compound, space group, method, result
Ba3SrCu2O6, C2, r²SCAN, cell volume 395.7 Å³; number of formula units Z 2
Mn2Co3Ni2Ga, P4mm, r²SCAN, cell volume (8 atoms) 94.48 Å³
InGaPAs, P3m1, MACE-MPA-0 (machine-learned potential), cell volume 303.2 Å³; number of formula units Z 3; volume per atom 25.27 Å³
LaW9O28, P6mm, r²SCAN+U, cell volume 563.9 Å³; number of formula units Z 1
AgCu3, P4/nmm, PET-OMAD-S (machine-learned potential), cell volume (Z = 2) 101.5 Å³
Sn3Zn2SeSTe3, Cm, r²SCAN+rVV10, cell volume (20 atoms) 595.8 Å³
Ta2Mo, Fmmm, GGA-PBE, cell volume 208.6 Å³; number of atoms in the cell 12; volume per atom 17.38 Å³
Zr2WSiO8, R3m, r²SCAN, "cell volume (hexagonal axes, 36 atoms) 936.5 Å³"
cubic cesium lead trichloride, Pm-3m, GGA-PBEsol, cell volume 177.3 Å³; number of formula units Z 1
barium hydride fluoride (BaHF), F-43m, PET-OMat-S (machine-learned potential), cell volume (12 atoms) 250.6 Å³; volume per atom 20.88 Å³
CaUSi2O7, C2, r²SCAN+U, cell volume (Z = 2) 297.2 Å³
SrCd2P2, P-3m1, GGA-PBEsol, cell volume 115.9 Å³; number of formula units Z 1
ScCoIn5, P4/mmm, r²SCAN, cell volume 146.6 Å³; number of atoms in the cell 7; volume per atom 20.94 Å³
Sr4As2O, I4/mmm, SevenNet-l3i5+D3(BJ) (machine-learned potential), cell volume (Z = 2) 378.5 Å³
Ba2TiAs2, Ibam, r²SCAN+rVV10, cell volume 607.8 Å³; number of formula units Z 4
ordered In0.2Ga0.8P0.2As0.8, R3m, GFN1-xTB (tight binding), "cell volume (hexagonal axes, 30 atoms) 718.5 Å³; volume per atom 23.95 Å³"